Calculated properties

formula, space group, method, result
Mg24HgZn4Ni3O32, I4/mmm, r²SCAN+U, volume of the unit cell 1221 Å³; number of atoms in the cell 128
Sn2CdO2Cl2, C2/m, r²SCAN+rVV10, unit cell volume (Z = 2) 294.9 Å³
TiS, P63/mmc, PBEsol, unit-cell volume (Z = 2) 57.12 Å³
YNbRh2Bi2, Pmn2_1, r²SCAN, conventional cell volume (Z = 2) 268.1 Å³